Simulation summary

- Sc3Co2Ge3 [Cmcm]: r2SCAN+rVV10 width of the hyperbolic range of photon energy 0.00 eV, chroma C* 4, lightness L* 73, redness a* 4, yellowness b* 2, least plasma energy over polarisations 1.10 eV
- rhombohedral lanthanum aluminum oxide [#167]: RPBE formation energy -3.1 eV/atom [experiment: formation enthalpy -1801.6 kJ/mol (perovskite, 298 K)]
- SrPt2Ga2 [#139]: DFT-r2SCAN mean Bader basin volume (Sr) 18.0 Å³, mean Bader basin volume (Pt) 26.5 Å³, mean Bader basin volume (Ga) 14.7 Å³
- CrNi15Cu4 [P4/mmm]: DFT-r2SCAN calculated band gap 0.0 eV